Simulation summary

Hf₆RuAl₂ (P-62m, #189) by PET-MAD, quasi-harmonic to first order, at constant pressure (on a structure that the potential relaxed and DFT didn't) -> heat capacity at constant pressure at 300 K by a learned potential 215.1 J/(mol K)
Dy3Hg3Sn2 (Cmcm) by a learned potential, quasi-harmonic to first order, at constant pressure, on a structure that the potential relaxed and DFT didn't -> heat capacity at constant pressure at 300 K by a learned potential 201.6 J/(mol K)
Cd₃GeSe₅ (C222₁, #20) by PET-MAD, quasi-harmonic to first order, at constant pressure (on a structure that the potential relaxed and DFT didn't) -> heat capacity at constant pressure at 300 K by a learned potential 216.0 J/(mol K)
LuTh₂H₆ (I4/mmm, #139) by PET-MAD, quasi-harmonic to first order, at constant pressure (on a structure that the potential relaxed and DFT didn't) -> heat capacity at constant pressure at 300 K by a learned potential 108.0 J/(mol K)
MgGe₂F₆ (C2/c, #15) by a learned potential, quasi-harmonic to first order, at constant pressure, on a structure that the potential relaxed and DFT didn't -> heat capacity at constant pressure at 300 K by a learned potential 189.9 J/(mol K)
BaCu₂Se₂ (Pnma, #62) by a learned potential, quasi-harmonic to first order, at constant pressure, on a structure that the potential relaxed and DFT didn't -> heat capacity at constant pressure at 300 K by a learned potential 125.0 J/(mol K)
La2SmV3O12 (I41/amd) by a learned potential, quasi-harmonic to first order, at constant pressure, on a structure that the potential relaxed and DFT didn't -> heat capacity at constant pressure at 300 K by a learned potential 338 J/(mol K)
Tm₂Hg₄CdZn (P4/mmm, #123) by a learned potential, quasi-harmonic to first order, at constant pressure, on a structure that the potential relaxed and DFT didn't -> heat capacity at constant pressure at 300 K by a learned potential 205.6 J/(mol K)
PrPd₂Hg₆Bi (I4/mmm, #139) by a learned potential, quasi-harmonic to first order, at constant pressure, on a structure that the potential relaxed and DFT didn't -> heat capacity at constant pressure at 300 K by a learned potential 253 J/(mol K)
NaPdIn₄ (Pmma, #51) by a learned potential, quasi-harmonic to first order, at constant pressure, on a structure that the potential relaxed and DFT didn't -> heat capacity at constant pressure at 300 K by a learned potential 152.4 J/(mol K)
Zr5ZnSn3 (P63/mcm) by a learned potential, quasi-harmonic to first order, at constant pressure, on a structure that the potential relaxed and DFT didn't -> heat capacity at constant pressure at 300 K by a learned potential 216.9 J/(mol K)
RbK₄AgSb₂ (R-3m, #166) by a learned potential, quasi-harmonic to first order, at constant pressure, on a structure that the potential relaxed and DFT didn't -> heat capacity at constant pressure at 300 K by a learned potential 203.2 J/(mol K)